Calculated properties

Compound; Space group; Functional; Result
CuAg2AsO4; P1, triclinic; r2SCAN; cell volume (Z = 1) 107.8 Å³
La-Mg-Ag compound LaMg2Ag; R-3m, rhombohedral; r2SCAN; "cell volume (hexagonal axes, 36 atoms) 891.0 Å³; volume per atom 24.75 Å³"
Na8K10Ge16O; P1, triclinic; HSE06; cell volume (Z = 1) 1073 Å³
hafnium niobium titanium nitride HfNb2TiN2; Pm, monoclinic; SevenNet-l3i5 (machine-learned potential); "cell volume 82.59 Å³; number of formula units Z 1; volume per atom 13.77 Å³"
lead germanide PbGe; P63mc, hexagonal; PBEsol; cell volume (4 atoms) 126.0 Å³
SbGaPAs; R3m, rhombohedral; HSE06; "cell volume (hexagonal axes) 687.7 Å³; number of formula units Z 6; volume per atom 28.65 Å³"
lead germanide PbGe11; P3m1, trigonal; PBEsol; cell volume (Z = 1) 293.5 Å³
PmSI; Pmmn, orthorhombic; rev-vdW-DF2; "cell volume 216.9 Å³; number of formula units Z 2"